{"formula": "Li5BiTe", "sg": "P63/mmc", "xc": "r²SCAN+D4", "cell volume (14 atoms) [Å³]": 306.0, "volume per atom [Å³]": 21.86}
{"formula": "TaHf2Se6", "sg": "C2/m", "xc": "r²SCAN+D3(BJ)", "unit cell volume (18 atoms) [Å³]": 441.0}